Simulation summary

Ag16Hg7PdGe8S32 (#1) by r2SCAN, without spin-orbit coupling, at 300 K => electron density-of-states effective mass 4.30 m_e, DOS effective mass md* for holes 3.53 m_e